Calculated properties

crystal & symmetry & system & method & remark & adsorption energy of CO by RPBE [eV] \\
\hline
Cu2LaNaP2 & P-3m1, trigonal & (0001) face & RPBE & relaxed again to a volume 9% larger than its try's & -0.50 \\